| Compound | Symmetry | Method | Calculated band gap [eV] |
|---|---|---|---|
| Cd2Zn2Te3S | C2, #5 | r2SCAN+rVV10 | 1.4 |